Computed values

1. bilayer MnPSe3: r2SCAN+rVV10 normal stiffness 45.2 GPa/nm, shear stiffness 14.0 GPa/nm, gap between the layers' outermost nuclei 3.31 Å
2. 2L-PtSe2: r2SCAN+rVV10 normal stiffness 40.0 GPa/nm, shear stiffness 36.0 GPa/nm, gap between the layers' outermost nuclei 2.80 Å